formula; space group; functional; unit cell volume (Z = 2) [Å³]
Be16Mg7N15; P-31m, #162; r²SCAN; 576.8